compound, symmetry, method, result
NiGeO3, R-3, PBEsol, "unit cell volume (hexagonal axes, Z = 6) 286.8 Å³; volume per atom 9.559 Å³"
AgIn2SbBr6, Fm-3m, r²SCAN+rVV10, cell volume V 1324 Å³; number of atoms in the cell 40
TaV2Ru, F-43m, PBEsol, unit-cell volume (16 atoms) 225.9 Å³; volume per atom 14.12 Å³
K2TlBr3, Immm, PBEsol, cell volume 420.8 Å³; number of formula units Z 2
La2Sc2O, P4/mmm, r2SCAN, cell volume 120.8 Å³; number of formula units Z 1
Bi3SbSTe5, R3m, PET-OMat-S+D3(BJ) (machine-learned potential), "cell volume (hexagonal axes, Z = 3) 957.0 Å³"
Sr2Fe2Ti4O13, C2/m, PBE+U, conventional cell volume (Z = 2) 537.2 Å³
MgInO2, P4/nmm, r2SCAN, conventional cell volume (Z = 20) 1122 Å³